First-principles data

When tetragonal KBiHf2O6 (P4/mmm, #123) is calculated with DFT-PBE, the volume of the conventional unit cell (Z = 1) is 140.4 Å³.

When Hf3Zn2In (P4/mmm) is calculated with DFT-r2SCAN, the unit-cell volume (6 atoms) is 113.5 Å³ and the volume per atom is 18.91 Å³.

When monoclinic Hf2ZrVMn2Si4 (Cm, #8) is calculated with DFT-PBEsol, the volume of the conventional unit cell (20 atoms) is 299.6 Å³ and the volume per atom is 14.98 Å³.

We ran DFT-PBEsol on wurtzite HgTe (P63mc) (remark: doubtful) and found that its cell volume V (4 atoms) is 138.6 Å³ and its volume per atom is 34.64 Å³.

We ran DFT-r2SCAN on monoclinic SrInSn4 (C2/m, #12) and found that its cell volume (12 atoms) is 353.8 Å³.

We ran r2SCAN+rVV10 on tetragonal BiOBr (P4/nmm) and found that its unit cell volume is 125.3 Å³, its number of atoms in the cell is 6 and its volume per atom is 20.89 Å³.

We ran r2SCAN+rVV10 on monoclinic NbPdTe2 (P2_1/c, #14) and found that its unit-cell volume is 392.5 Å³ and its number of atoms in the cell is 16.

We ran DFT-r2SCAN on orthorhombic KCrI3 (Pnma, #62) and found that its unit cell volume (20 atoms) is 726.4 Å³.

When monoclinic C7H6K3N3O4PbS3 (P2_1/m, #11) is calculated with r2SCAN+rVV10, the unit cell volume is 842.9 Å³ and the number of formula units Z is 2.

When KCl3 (P21) is calculated with r2SCAN+rVV10, the unit-cell volume is 219.3 Å³ and the number of atoms in the cell is 8.

When tetragonal Fe3Rh2Co3Ga2 (P4mm, #99) is calculated with DFT-PBE, the cell volume is 125.2 Å³ and the number of formula units Z is 1.

We ran DFT-r2SCAN on monoclinic Zn5GaAl6 (P2/m, #10) and found that its unit-cell volume is 185.9 Å³ and its number of formula units Z is 1.

When anti-K2NiF4-type Ca4Bi2O is calculated with BLYP, the cell volume is 390.6 Å³, the number of formula units Z is 2 and the volume per atom is 27.90 Å³.

We ran DFT-r2SCAN on Na2ScO6Br (R-3) and found that its cell volume (hexagonal axes) is 325.7 Å³ and its number of atoms in the cell is 30.

When monoclinic Cs2Na3LiBiAs (Pm, #6) is calculated with PBEsol+D3, the volume of the conventional unit cell (Z = 1) is 265.8 Å³.

We ran DFT-r2SCAN on rhombohedral KSbS2 (R-3m, #166) and found that its volume of the conventional unit cell (hexagonal axes, 12 atoms) is 313.2 Å³.

We ran MACE-MPA-0 (machine-learned potential) on Sc3NiZn2 (P4/mmm) and found that its unit-cell volume (6 atoms) is 106.0 Å³.

When monoclinic ordered VGe0.25Si1.75 (C2, #5) is calculated with DFT-PBEsol, the cell volume V is 304.3 Å³ and the number of atoms in the cell is 24.

When orthorhombic Ga6AlAsSb6 (Imm2, #44) is calculated with PET-OMAD-S (machine-learned potential), the unit-cell volume is 774.5 Å³, the number of atoms in the cell is 28 and the volume per atom is 27.66 Å³.

When wolframite-type ferric niobate is calculated with DFT-r2SCAN, the unit cell volume is 135.6 Å³, the number of formula units Z is 2 and the volume per atom is 11.30 Å³.

When hexagonal Mg2LaHgP3 (P6_3/mmc, #194) is calculated with optPBE-vdW, the volume of the unit cell is 343.8 Å³ and the number of atoms in the cell is 14.

We ran PBE+U on Sc2Mn3O8 (Cmce) and found that its conventional cell volume is 603.2 Å³ and its number of atoms in the cell is 52.

We ran DFT-PBEsol on low cristobalite (silicon(IV) oxide) and found that its volume of the conventional unit cell (12 atoms) is 175.7 Å³ and its volume per atom is 14.64 Å³.

When SrAl2B2O7 (R32) is calculated with DFT-PBEsol, the unit cell volume (hexagonal axes, 36 atoms) is 503.1 Å³ and the volume per atom is 13.98 Å³.